{"formula": "orthorhombic Sc8TaSbS4", "sg": "Amm2", "xc": "r2SCAN meta-GGA", "conventional cell volume [Å³]": 579.8, "number of formula units Z": 2}
{"formula": "rhombohedral Ba6Sr3Pb3Cu6Sn6Sb2S32", "sg": "R3", "xc": "HSE06 hybrid DFT", "conventional cell volume (hexagonal axes) [Å³]": 4496, "number of formula units Z": 3}
{"formula": "monoclinic Fe2O3", "sg": "C2", "xc": "r2SCAN+U", "conventional cell volume (30 atoms) [Å³]": 319.2}
{"formula": "BaNiIrSi2", "sg": "I-4m2", "xc": "r2SCAN meta-GGA", "conventional cell volume [Å³]": 201.7, "number of atoms in the cell": 10}
{"formula": "monoclinic W2Mo2Ru3Rh", "sg": "Pm", "xc": "DFT (PBEsol)", "conventional cell volume (8 atoms) [Å³]": 115.5}
{"formula": "trigonal MgSn3Zn2O6", "sg": "P3m1", "xc": "DFT (PBE)", "conventional cell volume [Å³]": 201.2, "number of formula units Z": 1}
{"formula": "CrB-type VB", "xc": "DFT (PBEsol)", "conventional cell volume [Å³]": 70.92, "number of atoms in the cell": 8, "volume per atom [Å³]": 8.865}
{"formula": "LaMnF6", "sg": "P21/m", "xc": "r2SCAN+U", "conventional cell volume [Å³]": 211.7, "number of formula units Z": 2, "volume per atom [Å³]": 13.23}
{"formula": "cubic Fe3S4", "sg": "Fd-3m", "xc": "DFT (PBE)", "conventional cell volume [Å³]": 849.0, "number of atoms in the cell": 56}
{"formula": "cubic Sr2ZrSnO6", "sg": "Fm-3m", "xc": "SevenNet-0 (machine-learned potential)", "conventional cell volume (Z = 4) [Å³]": 573.1, "volume per atom [Å³]": 14.33}
{"formula": "monoclinic La2PtO5", "sg": "C2/c", "xc": "r2SCAN meta-GGA", "conventional cell volume [Å³]": 457.3, "number of formula units Z": 4}
{"formula": "monoclinic FePt5", "sg": "C2/m", "xc": "r2SCAN meta-GGA", "conventional cell volume [Å³]": 179.0, "number of atoms in the cell": 12}
{"formula": "monoclinic CsHTe", "sg": "P21/m", "xc": "r2SCAN+D3(BJ)-ATM", "conventional cell volume [Å³]": 232.3, "number of formula units Z": 2}
{"formula": "PtPd3Ni4", "sg": "I4/mmm", "xc": "DFT (PBEsol)", "conventional cell volume (Z = 2) [Å³]": 202.4}
{"formula": "triclinic Ag2Tl2S3Te", "sg": "P1", "xc": "r2SCAN meta-GGA", "conventional cell volume [Å³]": 222.2, "number of formula units Z": 1}
{"formula": "hexagonal W4MoN5", "sg": "P-6m2", "xc": "vdW-DF-C09", "conventional cell volume [Å³]": 101.8, "number of atoms in the cell": 10}
{"formula": "orthorhombic Pb3HfZr2O9", "sg": "Cmmm", "xc": "DFT (PBEsol)", "conventional cell volume (Z = 2) [Å³]": 423.5}
{"formula": "triclinic TbSbO4", "sg": "P-1", "xc": "HSE06 hybrid DFT", "conventional cell volume [Å³]": 301.2, "number of formula units Z": 4}
{"formula": "Ag2TeSO6", "sg": "Cm", "xc": "r2SCAN+D3(BJ)", "conventional cell volume (Z = 2) [Å³]": 311.3}
{"formula": "Ge4RuP4", "sg": "P1", "xc": "HSE06 hybrid DFT", "conventional cell volume [Å³]": 161.6, "number of formula units Z": 1}
{"formula": "hexagonal LiBaAs", "sg": "P63/mmc", "xc": "DFT (PBEsol)", "conventional cell volume [Å³]": 158.6, "number of formula units Z": 2}
{"formula": "monoclinic Ti6Nb3Pd", "sg": "P21/m", "xc": "r2SCAN meta-GGA", "conventional cell volume (20 atoms) [Å³]": 341.2}
{"formula": "Ba2Hf7O16", "sg": "R-3", "xc": "HSE06 hybrid DFT", "conventional cell volume (hexagonal axes) [Å³]": 969.0, "number of atoms in the cell": 75}
{"formula": "orthorhombic Cd2ZnSe3", "sg": "Imm2", "xc": "SevenNet-0+D3(BJ) (machine-learned potential)", "conventional cell volume (Z = 2) [Å³]": 318.9, "volume per atom [Å³]": 26.57}
{"formula": "hexagonal Nb2CrFe3", "sg": "P63/mmc", "xc": "r2SCAN meta-GGA", "remark": "doubtful", "conventional cell volume (12 atoms) [Å³]": 164.7}
{"formula": "monoclinic NiPt3Ge2Si2", "sg": "Pm", "xc": "optB88-vdW", "conventional cell volume [Å³]": 126.1, "number of atoms in the cell": 8}
{"formula": "tetragonal CuZnAl4", "sg": "I422", "xc": "DFT (PBEsol)", "conventional cell volume (12 atoms) [Å³]": 181.5, "volume per atom [Å³]": 15.12}
{"formula": "trigonal Zr3VC2P2", "sg": "P-3m1", "xc": "PET-MAD-S 1.6 (machine-learned potential)", "conventional cell volume [Å³]": 231.9, "number of formula units Z": 2}
{"formula": "monoclinic Fe2Co8Rh", "sg": "C2/m", "xc": "r2SCAN meta-GGA", "conventional cell volume (Z = 2) [Å³]": 250.8}
{"formula": "monoclinic Cs2Te5", "sg": "C2/m", "xc": "r2SCAN meta-GGA", "conventional cell volume [Å³]": 612.1, "number of formula units Z": 2, "volume per atom [Å³]": 43.72}
{"formula": "Al2AsP", "sg": "P-4m2", "xc": "GFN1-xTB (tight binding)", "conventional cell volume [Å³]": 85.74, "number of formula units Z": 1}
{"formula": "tetragonal LaTi2PdRh", "sg": "I4mm", "xc": "vdW-DF-cx", "conventional cell volume [Å³]": 198.9, "number of formula units Z": 2}